* BaZnGe (P63/mmc): r²SCAN+rVV10 unit cell volume 163.0 Å³, number of formula units Z 2